DFT results

## Sn$_4$Se$_3$S$_5$ (space group Cm)
PET-OMAD-S+D3(BJ) (machine-learned potential) results
cell volume V: 528.7 Å³
number of atoms in the cell: 24

## cubic NaClO$_3$
PBE results
cell volume V: 301.8 Å³
number of formula units Z: 4